DFT results

r2SCAN predicts that OsLuB4 [Pbam] has a volume of 9.9 Å³ per atom.
r2SCAN+rVV10 gives PtCaN [P4/mmm] an energy width ΔE of the transparent range above the lowest plasmon resonance of 0.00 eV, a spectral width of the hyperbolic region of 1.75 eV, a chroma C* of 2, a color coordinate L* of 78, an a* of -1 and a b* of -2.